B1 Ba1 Li1 O3 in P2_1/c was studied in r2SCAN, where its unit-cell volume (24 atoms) equals 302.4 Å³.